Calculated properties

| Crystal | Symmetry | Theory | Formation energy per atom [eV/atom] |
|---|---|---|---|
| Tl2CuMnCl6 | I4/m | r2SCAN+U | -1.2 |
| Mn2CoB2 | Cmmm | r2SCAN+rVV10 | -0.4 |